When YTi2CoIr (space group I4mm, No. 107) is calculated with r2SCAN, the 11 component of the elastic stiffness tensor in Voigt notation is 182 GPa, the 12 component of the elastic stiffness tensor in Voigt notation is 126 GPa, the 13 component of the elastic stiffness tensor in Voigt notation is 113 GPa, the 33 component of the elastic stiffness tensor in Voigt notation is 203 GPa, the 44 component of the elastic stiffness tensor in Voigt notation is 39.2 GPa and the 66 component of the elastic stiffness tensor in Voigt notation is 69.1 GPa.
When a Ni_Sn center in rutile SnO2 (space group P4_2/mnm, No. 136) is calculated with HSE06, the zero-phonon line for electron capture in charge state 0 is 1.52 eV, the relaxation energy for electron capture in charge state 0 is 0.93 eV, the average phonon energy for electron capture in charge state 0 is 75 meV, the lower bound on the Huang–Rhys factor S for electron capture in charge state 0 is 12.4 and the classical nonradiative multiphonon (NMP) barrier for electron capture in charge state 0 is 0.09 eV.
When Zn2SeS (space group P-4m2, No. 115) is calculated with PET-MAD-S 1.6 (machine-learned potential), the ZnS–ZnSe mixing energy (F-43m endmembers as reference) is 10.92 meV/atom.
We ran r2SCAN+rVV10 on Gd2Te3 (space group Pnma, No. 62) and found that its unsigned on-site spin magnetic moment (Gd, w/ SOC) is 7.04 Bohr magnetons.
We ran r2SCAN+rVV10 on PaOI2 (space group R3m, No. 160) and found that its layer exfoliation energy is 17.0 meV/Å², its E_exf is 56 meV/atom, its monolayer ionization energy is 4.52 eV and its 1L electron affinity is 4.46 eV.
When SrInGaO4 (space group Imma) is calculated with PBEsol, the ε(0) is 11.8.
When Cs2HfBr2I4 (space group C2/m, No. 12) is calculated with PET-OMat-S (machine-learned potential), the formation enthalpy is -1.55 eV per atom.
We ran r2SCAN on Pt9Al2Sn (space group P4/mmm) and found that its electronic density of states at the Fermi level N(E_F) is 0.54 per eV per atom.
We ran r2SCAN+U and HSE06 on La2CoTi3O10 (space group I-4m2, No. 119) and found that its maximum longitudinal piezoelectric stress coefficient is 0.02 C m⁻², its max. longitudinal piezo coefficient d is 0.1 pC/N, its maximum shear piezoelectric coefficient d is 0.8 pC/N, its hydrostatic d coefficient magnitude is 0.0 pC/N, its maximum longitudinal piezoelectric voltage coefficient is 0.1 mV m/N and its maximum thickness-mode electromechanical coupling coefficient k_t² is 0.0 %.
When CuMoO4 (space group P4/nbm, No. 125) is calculated with r2SCAN (remark: doubtful: two programs disagree under PBEsol), the extinction coefficient at 193 nm is 1.415.
When β-Li2SO4 (calculated at 300 K) is calculated with r2SCAN, the phonon frequency below which 90% of the heat is carried is 162 cm^-1.
We ran r2SCAN + SOC on conduction electrons in NZP-type CaTi4(PO4)6 (remark: The electrons are so heavy that they may hop rather than move in bands, which the calculation assumes) and found that its maximum power factor divided by relaxation time at 300 K is 3.1 ×10¹⁰ W/(m K² s), its maximum power factor divided by relaxation time at 600 K is 3.1 ×10¹⁰ W/(m K² s) and its maximum power factor divided by relaxation time at 900 K is 3.1 ×10¹⁰ W/(m K² s).
We ran r2SCAN+rVV10 with HSE06 band edges on a Co_Mg center in α-Mg3Bi2 (defect at 2d (1/3, 2/3, 0.37), optimal synthesis conditions for its formation) and found that its defect formation energy at mid-gap is 1.36 eV.
We ran rev-vdW-DF2 on Ta2CTe2 (space group P-3m1) and found that its average volume per atom is 19.6 A^3/atom.
We ran HISS on inverse Heusler Mn2RuSn (space group F-43m, No. 216) (-1% (111) biaxial strain) and found that its calculated bandgap is 0.00 eV.
When La2Rh3Al5 (space group Ibam, No. 72) is calculated with r2SCAN, the per-atom electron population of the occupied Al(3p) states is 2.0 and the occupied Al 3p band center relative to the Fermi level is -2.82 eV.
We ran Boltzmann equation in r2SCAN+rVV10 on Te2BrCl (space group C2/m, No. 12) and found that its off-diagonal share of the lattice thermal conductivity at 300 K from r2SCAN Boltzmann transport is 11.51 %, its highest-to-lowest directional ratio of lattice thermal conductivity κ_l at 300 K obtained by solving the BTE with r2SCAN force constants is 4.23, its worst-direction phonon thermal conductivity k_ph at 300 K (Boltzmann transport, r2SCAN) is 0.43 W/(m·K), its mean phonon Γ/ω at 300 K (r2SCAN BTE) is 3.51 % and its direction-averaged lattice thermal conductivity κ_L at 300 K from dispersion-corrected r2SCAN is 0.967 W/(m·K).
We ran r2SCAN on Ir2Cu (space group P-3m1) and found that its free-carrier plasma energy without interband screening is 7.50 eV, its minimum principal-axis bare plasma energy ħω_p,min is 7.12 eV, its negative of the ratio of the real to the imaginary part of the permittivity at 633 nm is 0.74, its solar-weighted absorptance of an optically thick sample is 24 %, its VLT (10 nm film) is 15 % and its width of the hyperbolic region is 0.00 eV.
When Ruddlesden-Popper Sr3Cr2O7 (space group I4/mmm) is calculated with r2SCAN + SOC, the orbital moment of Cr for c-axis magnetisation is -0.023 Bohr magnetons and the Cr orbital moment for magnetization along [110] is -0.033 Bohr magnetons.
When RbNbV2O8 (space group Pnma, No. 62) is calculated with HSE06, the calculated smallest direct gap is 4.01 eV and the calculated band gap with SOC is 3.99 eV.
When TlBa2OsO6 (space group C2/m) is calculated with r2SCAN, the average volume per atom is 16.8 A^3/atom.
When Y2Ge2O7 (space group C2/m, No. 12) (+1% (001) biaxial strain) is calculated with r2SCAN, the lowest ω_opt(Γ) (< 0 if imaginary) is 39.33 cm^-1.
We ran HSE06 on Br on Se's site in beta-SnSe (space group Cmcm) (remark: By its imaginary polar vibration the perfect crystal would distort at 0 K, and these numbers are for the undistorted form) and found that its transition level ε(+1/0) measured from the VBM is 0.48 eV and its transition level ε(+1/0) measured down from the CBM is 0.00 eV.
When the (110) face of Sr3Ga2O6 (space group I4/mmm, No. 139) is calculated with r2SCAN+rVV10, the surface energy γ is 1.25 J/m^2.
When gamma-TiAl (space group P4/mmm) is calculated with LDA, the near-Fermi-level density of states (DOS, window half-width ≈ 0.4 eV) is 0.918 states/eV per atom.
When interstitial H in Au3SnP7 (space group P21/m) is calculated with HSE06 (remark: further charges may be stable), the transition level ε(+1/−1) measured from the VBM is 0.43 eV and the transition level ε(+1/−1) measured down from the CBM is 0.04 eV.
We ran PBEsol on CaCu2SiSe4 (space group I-42m, No. 121) and found that its compression modulus is 56 GPa.
When B2 CoAl is calculated with AM05 (remark: without LO-TO splitting), the ω_max(Γ) is 346 cm^-1.
When Fr3AuPo (space group P6_3/m, No. 176) is calculated with r2SCAN+rVV10, the average Bader volume per Fr atom is 48.4 Å3, the average Bader volume per Au atom is 38.1 Å3 and the average Bader volume per Po atom is 65.4 Å3.
When conduction electrons in Na2NiO2 (space group Cmc2_1, No. 36) is calculated with r2SCAN+U + SOC, the maximum power factor divided by relaxation time at 300 K is 41 ×10¹⁰ W/(m K² s), the maximum power factor divided by relaxation time at 600 K is 62 ×10¹⁰ W/(m K² s) and the maximum power factor divided by relaxation time at 900 K is 67 ×10¹⁰ W/(m K² s).
We ran vdW-DF-C09 on SnPb3Ge2Si2 (space group C2, No. 5) and found that its near-Fermi-level density of states (DOS, window half-width ≈ 0.4 eV) is 0.175 states/eV per atom.
When HfFePt2 (space group I4/mmm, No. 139) is calculated with r2SCAN, the average volume per atom is 15.6 A^3/atom.